YSb (yttrium antimonide) in P6$_{3}$/mmc, #194 by r²SCAN+rVV10 => volume of the conventional unit cell 240.2 Å³, number of formula units Z 4, volume per atom 30.02 Å³
Y-Ir-Pd compound Y$_{3}$Ir$_{2}$Pd in Cmmm, #65 by DFT-r2SCAN => unit-cell volume 244.3 Å³, number of formula units Z 2, volume per atom 20.36 Å³
TlLaCu2O4 in P4/mmm by r²SCAN+rVV10 => cell volume V (Z = 1) 114.0 Å³, volume per atom 14.25 Å³
Mg2GeTe4 in I-42m by WC => unit-cell volume (Z = 2) 471.0 Å³, volume per atom 33.64 Å³